Calculated properties

Ga4PN2Sb in P-4m2 / MACE-MPA-0 (machine-learned potential) / unit-cell volume: 140.6 Å³ / number of atoms in the cell: 8
Rb2LuCl5 in C2 / DFT (PBE) / unit cell volume: 1048 Å³ / number of formula units Z: 4
TiV2SiC4 in Pmm2 / AM05 / volume of the conventional unit cell: 91.53 Å³ / number of formula units Z: 1
Sc2GaN3 in Immm, orthorhombic / DFT (PBEsol) / volume of the conventional unit cell: 128.1 Å³ / number of atoms in the cell: 12